When MnPb intermetallic (P213) is calculated with optB86b-vdW (remark: another spin order may be lower), the magnetic moment per formula unit is 3.64 μB.
We ran r2SCAN on Er2Tc3Os intermetallic (P63/mmc) (remark: 4f moments left out) and found that its magnetic moment per formula unit is 0.00 μB.
We ran r2SCAN+rVV10 on lanthanum tantalum rhenium nitride (La2TaReN6) (R3) and found that its magnetic moment per formula unit is 0.00 μB.
We ran r2SCAN on zinc-blende InAs (F-43m) and found that its magnetic moment per formula unit is 0.00 μB.
We ran N12 on Co5Pd2 intermetallic (C2/m) (remark: another spin order may be lower) and found that its magnetic moment per formula unit is 8.92 μB.
When monoclinic GeP (C2/m) is calculated with r2SCAN+rVV10, the magnetic moment per formula unit is 0.00 μB.
We ran r2SCAN on NiLi2O2F (C2/m) (remark: other calculations of this phase find no net moment) and found that its magnetic moment per formula unit is 1.00 μB.
We ran r2SCAN on lutetium hafnium tantalum oxide (LuHf2TaO8) (Cmc21) and found that its magnetic moment per formula unit is 0.00 μB.
We ran r2SCAN on AgCsSiAs2 (Cccm) and found that its magnetic moment per formula unit is 0.00 μB.
We ran PBEsol on WTlB3O8 (P1) and found that its magnetic moment per formula unit is 0.00 μB.
When Al2ZnSiAs4 (Pmn21) is calculated with HSE06, the magnetic moment per formula unit is 0.00 μB.
When pyrochlore Ru2In2O7 is calculated with r2SCAN, the magnetic moment per formula unit is 0.00 μB.
We ran r2SCAN+rVV10 on SnB2S4 (Cccm) and found that its magnetic moment per formula unit is 0.00 μB.
When MnHfO3 (R-3) is calculated with PBEsol, the magnetic moment per formula unit is 0.00 μB.
We ran r2SCAN on zinc platinum oxide (ZnPtO2) (Pbcm) and found that its magnetic moment per formula unit is 0.00 μB.
We ran r2SCAN on SrZnAl intermetallic (Pnma) and found that its magnetic moment per formula unit is 0.00 μB.